DFT results

crystal, symmetry, functional, result
CaTiO3, P21/c, DFT-r2SCAN, root-mean-square displacement of calcium atoms along a at 298 K 0.082 angstrom; u_rms(Ca) along b at 298 K 0.075 angstrom; rms displacement of Ca along c at 298 K 0.101 angstrom; root-mean-square displacement of titanium atoms along a at 298 K 0.067 angstrom; u_rms(Ti) along b at 298 K 0.067 angstrom; rms displacement of Ti along c at 298 K 0.068 angstrom
CsCdAuS2, Cmme, r2SCAN+rVV10, root-mean-square displacement of gold atoms along a at 298 K 0.160 angstrom; u_rms(Au) along b at 298 K 0.137 angstrom; rms displacement of Au along c at 298 K 0.135 angstrom; root-mean-square displacement of sulfur atoms along a at 298 K 0.150 angstrom; u_rms(S) along b at 298 K 0.140 angstrom; rms displacement of S along c at 298 K 0.138 angstrom
BiCrSnO6, P42nm, r2SCAN+U, rms displacement of O along c at 298 K 0.064 angstrom; square root of the mean-square displacement (MSD) of O along an axis normal to c at 298 K 0.084 angstrom
Sr6Co(CN2)2N3, P21212, DFT-r2SCAN, root-mean-square displacement of carbon atoms along a at 298 K 0.095 angstrom; u_rms(C) along b at 298 K 0.092 angstrom; rms displacement of C along c at 298 K 0.117 angstrom; root-mean-square displacement of nitrogen atoms along a at 298 K 0.101 angstrom; u_rms(N) along b at 298 K 0.116 angstrom; rms displacement of N along c at 298 K 0.120 angstrom
Ba2Sc2O5, Pbam, DFT-r2SCAN, root-mean-square displacement of oxygen atoms along a at 298 K 0.095 angstrom; u_rms(O) along b at 298 K 0.096 angstrom; rms displacement of O along c at 298 K 0.089 angstrom
SrMoO4, P21/c, DFT-r2SCAN, root-mean-square displacement of strontium atoms along a at 298 K 0.112 angstrom; u_rms(Sr) along b at 298 K 0.098 angstrom; rms displacement of Sr along c at 298 K 0.102 angstrom; root-mean-square displacement of molybdenum atoms along a at 298 K 0.090 angstrom; u_rms(Mo) along b at 298 K 0.091 angstrom; rms displacement of Mo along c at 298 K 0.093 angstrom
ordered FeSe0.5S0.5, P4mm, r2SCAN+rVV10, rms displacement of Fe along c at 298 K 0.130 angstrom; square root of the mean-square displacement (MSD) of Fe along an axis normal to c at 298 K 0.099 angstrom; rms displacement of Se along c at 298 K 0.108 angstrom; square root of the mean-square displacement (MSD) of Se along an axis normal to c at 298 K 0.113 angstrom; rms displacement of S along c at 298 K 0.109 angstrom; square root of the mean-square displacement (MSD) of S along an axis normal to c at 298 K 0.111 angstrom
Ag3CuIn4Te8, P-4, r2SCAN+rVV10, rms displacement of Te along c at 298 K 0.134 angstrom; square root of the mean-square displacement (MSD) of Te along an axis normal to c at 298 K 0.130 angstrom